When manganese(II) hexafluoroarsenate (space group P-1) is calculated with r²SCAN+U+rVV10, the average on-site harmonic force constant for manganese is 149 N/m, the average on-site harmonic force constant for arsenic is 825 N/m and the average on-site harmonic force constant for fluorine is 192 N/m.
When double perovskite Sr2NdBiO6 is calculated with DFT (r2SCAN), the average on-site harmonic force constant for strontium is 103 N/m, the average on-site harmonic force constant for neodymium is 228 N/m, the average on-site harmonic force constant for bismuth is 469 N/m and the average on-site harmonic force constant for oxygen is 144 N/m.
We ran DFT (r2SCAN) on Au1 In1 Yb1 (space group P-62m) and found that its average on-site harmonic force constant for ytterbium is 70 N/m, its average on-site harmonic force constant for gold is 78 N/m and its average on-site harmonic force constant for indium is 83 N/m.
We ran r²SCAN+rVV10 on Ga2 S1 Te2 (space group Cc) and found that its average on-site harmonic force constant for gallium is 139 N/m, its average on-site harmonic force constant for tellurium is 113 N/m and its average on-site harmonic force constant for sulfur is 130 N/m.
We ran r²SCAN+rVV10 on Ag1 In1 Se3 Zn1 (space group Cm) and found that its average on-site harmonic force constant for silver is 53 N/m, its average on-site harmonic force constant for zinc is 95 N/m, its average on-site harmonic force constant for indium is 141 N/m and its average on-site harmonic force constant for selenium is 127 N/m.
We ran DFT (r2SCAN) on Ba6 O18 W3 Y2 (space group R-3m) and found that its average on-site harmonic force constant for barium is 90 N/m, its average on-site harmonic force constant for yttrium is 268 N/m, its average on-site harmonic force constant for tungsten is 638 N/m and its average on-site harmonic force constant for oxygen is 190 N/m.
When B4 O8 Te1 (space group C2/c) is calculated with DFT (r2SCAN), the average on-site harmonic force constant for boron is 502 N/m, the average on-site harmonic force constant for tellurium is 359 N/m and the average on-site harmonic force constant for oxygen is 406 N/m.
When silica (space group Cc) is calculated with DFT (r2SCAN), the average on-site harmonic force constant for silicon is 799 N/m and the average on-site harmonic force constant for oxygen is 423 N/m.
We ran DFT (r2SCAN) on Al1 Cu1 S4 Zn2 (space group I-42m) and found that its average on-site harmonic force constant for copper is 61 N/m, its average on-site harmonic force constant for zinc is 111 N/m, its average on-site harmonic force constant for aluminum is 205 N/m and its average on-site harmonic force constant for sulfur is 167 N/m.
We ran DFT (r2SCAN) on stannite-type Ag2FeSnS4 and found that its average on-site harmonic force constant for silver is 47 N/m, its average on-site harmonic force constant for iron is 124 N/m, its average on-site harmonic force constant for tin is 199 N/m and its average on-site harmonic force constant for sulfur is 124 N/m.